[DFT-PBEsol] magnesium manganese silicide (MgMnSi) [P4/nmm]: unit cell volume (6 atoms) = 90.53 Å³